Simulation summary

According to r2SCAN, MoZnGa₂ (space group I4/mmm) has a spectral width of the indefinite-permittivity range of 0.00 eV and an average imaginary part of the interband relative permittivity (800–2500 nm) of 7.9.